We ran DFT-HSE06 on F_N in a-Si₃N₄ (remark: this method missed its lab check in oxides; a learned potential made the glass; only 2 of 6 sites gave a value) and found that its σ[ε_vert(+1→0) − E_VBM] over sites is 1.50 eV. We ran DFT-HSE06 on S on Si's site in amorphous SiO2 (remark: this method missed its lab check; a learned potential made the glass; HSE06 spreads holes too much in silica) and found that its σ[ε_vert(+1→0) − E_VBM] over sites is 0.41 eV, its σ[ε_vert(0→+1) − E_VBM] over sites is 0.19 eV and its σ[ε_vert(-1→0) − E_VBM] over sites is 0.31 eV.